Calculated properties

Al1 Ge1 In1 Sb4 Zn1 in No. 82 | HSE06 | cell volume: 485.1 Å³ | number of atoms in the cell: 16
Gd1 K1 Na1 O5 Ta1 in No. 129 | r2SCAN | volume of the unit cell: 263.7 Å³ | number of formula units Z: 2 | volume per atom: 14.65 Å³
Li3 Sn1 in No. 156 | r2SCAN | volume of the unit cell (12 atoms): 213.6 Å³ | volume per atom: 17.80 Å³
Au1 Cl2 I1 K3 Rb1 in No. 6 | r2SCAN | unit cell volume: 297.7 Å³ | number of formula units Z: 1
Cu1 O6 Sb1 Ti2 in No. 146 | r2SCAN+rVV10 | cell volume (hexagonal axes, 30 atoms): 334.5 Å³
Cu1 V3 in No. 223 | r2SCAN | conventional cell volume: 103.0 Å³ | number of atoms in the cell: 8
stannite Cu2CdSnS4 | HISS | unit cell volume (Z = 2): 340.0 Å³ | volume per atom: 21.25 Å³
Ba8 Pd4 Pt1 in No. 166 | r2SCAN | unit-cell volume (hexagonal axes, Z = 3): 1617 Å³
S4 Sn1 Ta1 in No. 156 | r2SCAN | volume of the conventional unit cell: 134.9 Å³ | number of atoms in the cell: 6
Gd3 O3 Sb1 in No. 12 | r2SCAN | volume of the unit cell: 540.4 Å³ | number of atoms in the cell: 28
Ag2 Al5 Mn9 in No. 123 | r2SCAN | cell volume V: 234.7 Å³ | number of atoms in the cell: 16 | volume per atom: 14.67 Å³
Hg1 Se1 Sn2 Te2 in No. 156 | AM05 | unit cell volume: 169.3 Å³ | number of formula units Z: 1 | volume per atom: 28.22 Å³
rock-salt RbBr in No. 225 | PBEsol | volume of the conventional unit cell (8 atoms): 320.4 Å³
Ni1 P1 Y2 in No. 38 | LDA | unit-cell volume (8 atoms): 152.5 Å³ | volume per atom: 19.07 Å³
BaSrZrTiO6 in F-43m | HSE06 | unit cell volume (40 atoms): 530.8 Å³
Ba5Al6O14 in Cmc21 | HSE06 | unit cell volume (100 atoms): 1532 Å³ | volume per atom: 15.32 Å³
Cu1 K1 Te3 Ti1 in No. 63 | r2SCAN+rVV10 | unit cell volume: 655.4 Å³ | number of atoms in the cell: 24 | volume per atom: 27.31 Å³
In3 N6 Sc2 Y1 in No. 164 | rVV10 | volume of the conventional unit cell (12 atoms): 156.6 Å³
Np4PuS10 in I4/m | r2SCAN | conventional cell volume (30 atoms): 683.4 Å³
B1 YS | PBE | cell volume V (8 atoms): 169.0 Å³ | volume per atom: 21.13 Å³
Lu4 N5 Pu1 in No. 139 | r2SCAN | unit cell volume (20 atoms): 273.8 Å³ | volume per atom: 13.69 Å³
Mo1 Nb2 O8 in No. 1 | PBEsol | cell volume V (11 atoms): 153.4 Å³
Al7 Co1 Ta2 Ti2 in No. 44 | r2SCAN | unit-cell volume (24 atoms): 367.6 Å³
Hf1 O4 W1 in No. 4 | PBE | volume of the unit cell (12 atoms): 133.4 Å³
Ba5Sc2Ru2O13 in Cmcm | r2SCAN | cell volume: 1253 Å³ | number of formula units Z: 4 | volume per atom: 14.24 Å³
Ge2 O7 Y2 in No. 12 | mBEEF | unit cell volume (Z = 2): 310.1 Å³
Ti4VMn in C2/m | r2SCAN | unit-cell volume: 193.0 Å³ | number of atoms in the cell: 12 | volume per atom: 16.08 Å³
Ge1 Mn2 in No. 194 | r2SCAN | volume of the unit cell: 88.80 Å³ | number of formula units Z: 2 | volume per atom: 14.80 Å³
InGaNAs in P3m1 | PBE+D3(BJ) | volume of the conventional unit cell: 77.29 Å³ | number of formula units Z: 1 | volume per atom: 19.32 Å³
K2LiScCl6 in I4/m | MACE-MPA-0+D3(BJ) (machine-learned potential) | conventional cell volume (20 atoms): 488.0 Å³
In1 Mg5 Pd1 in No. 123 | PBEsol | volume of the conventional unit cell (Z = 1): 146.4 Å³
InV4Cu3O12 in Im-3 | PET-OMat-S (machine-learned potential) | conventional cell volume: 407.0 Å³ | number of formula units Z: 2